Computed values

| Formula | Symmetry | Method | Remark | Calculated onset energy in excess of the band gap Eg [eV] | E_onset (direct absorption, α = 10/μm) [eV] | α_direct at λ = 589 nm [per μm] | Ideal PCE at 0.5 μm absorber thickness (direct transitions only) [%] |
|---|---|---|---|---|---|---|---|
| rhombohedral Tl3TaSeS3 | R3m | r2SCAN shifted to the HSE06 gap+SOC | - | 0.18 | 3.01 | 0.00 | 10.2 |
| tetragonal thallium copper manganese sulfide TlCuMnS2 | I-4m2 | r2SCAN shifted to the HSE06 gap | - | 0.09 | 2.56 | 0.00 | 17.8 |
| triclinic barium beryllium neptunium nitride BaBeNpN3 | P-1 | r2SCAN shifted to the HSE06 gap | - | 0.37 | 2.54 | 0.00 | 14.2 |
| monoclinic actinium silver oxide AcAg2O4 | C2/c | r2SCAN shifted to the HSE06 gap | - | 0.12 | 1.68 | 18 | 26.4 |
| monoclinic NaFe2Mo2O8(OH)·H2O | Cm | r2SCAN+U shifted to the HSE06 gap | - | 0.15 | 4.15 | 0.00 | 4.9 |
| 2D layered perovskite cesium antimony iodide | - | r2SCAN+rVV10 shifted to the HSE06 gap | - | 0.09 | 2.21 | 2.1 | 22.6 |
| orthorhombic copper zinc oxide Cu2ZnO4 | Pbcm | r2SCAN shifted to the HSE06 gap | - | 0.36 | 2.24 | 1.8 | 19.2 |
| rhombohedral thallium erbium selenide TlErSe2 | R-3m | r2SCAN+rVV10 shifted to the HSE06 gap | 4f levels left out | 1.25 | 3.34 | 0.00 | 3.6 |
| monoclinic CsPd(SO4)2 | C2/m | r2SCAN shifted to the HSE06 gap | - | 0.52 | 2.81 | 0.00 | 7.5 |
| tetragonal Cs2NbCl4F2 | I4/mmm | r2SCAN+rVV10 shifted to the HSE06 gap | - | 0.60 | 3.21 | 0.00 | 0.9 |
| orthorhombic Co2OF3 | Cmcm | r2SCAN+U shifted to the HSE06 gap | - | 0.22 | 2.64 | 0.00 | 10.3 |
| rhombohedral calcium bismuth telluride Ca3Bi2Te6 | R-3m | r2SCAN+rVV10 shifted to the HSE06 gap | - | 0.26 | 1.98 | 19 | 26.9 |
| monoclinic indium sulfide (In2S3) | Cc | r2SCAN+rVV10 shifted to the HSE06 gap | - | 0.13 | 3.36 | 0.00 | 16.7 |
| CdCr2PaO8 | I-4m2 | r2SCAN+U shifted to the HSE06 gap | - | 0.64 | 2.66 | 0.11 | 9.8 |
| triclinic thallium mercury indium bromide TlHg2InBr4 | P1 | r2SCAN+rVV10 shifted to the HSE06 gap | - | 0.17 | 2.58 | 0.00 | 13.9 |
| hexagonal WMo2Se2S4 | P-6m2 | r2SCAN+rVV10 shifted to the HSE06 gap | - | 0.87 | 2.09 | 11 | 12.3 |
| triclinic chromium tungsten fluoride Cr2WF8 | P-1 | r2SCAN+U shifted to the HSE06 gap | - | 0.01 | 3.05 | 0.00 | 7.6 |
| Ba2SrBi2 | Cmc21 | r2SCAN+rVV10 shifted to the HSE06 gap | - | 0.13 | 2.10 | 10 | 29.1 |
| monoclinic thallium praseodymium bismuth sulfide Tl2PrBiS4 | P2/m | r2SCAN+rVV10 shifted to the HSE06 gap | 4f levels left out | 0.60 | 2.67 | 2.4 | 16.5 |
| triclinic titanium vanadium oxide Ti15VO24 | P1 | r2SCAN+U shifted to the HSE06 gap | - | 0.06 | 1.91 | 21 | 27.4 |
| orthorhombic AgBiOSe | Pca21 | r2SCAN shifted to the HSE06 gap | - | 0.40 | 2.34 | 2.8 | 19.4 |
| monoclinic indium tantalum oxide InTaO3 | C2/m | r2SCAN shifted to the HSE06 gap | - | 0.21 | 3.06 | 0.00 | 9.6 |
| monoclinic KThSb2Se6 | P21/c | r2SCAN+rVV10 shifted to the HSE06 gap | - | 0.39 | 1.64 | 16 | 21.4 |
| NaTlTiCl6 | P312 | r2SCAN+rVV10 shifted to the HSE06 gap | - | 0.20 | 2.95 | 0.00 | 9.0 |